DFT results

formula & symmetry & functional & Curie–Weiss temperature [K] \\
\hline
Ca2Mn2Si4O11(OH)4·2H2O & #5 & r2SCAN+U & 121 \\
triple perovskite Ba3CoNb2O9 & - & r2SCAN+U & -6.2 \\